r2SCAN predicts that Ti4NbC3N2 in R-3m, No. 166 has a cell volume V (hexagonal axes, 30 atoms) of 304.2 Å³.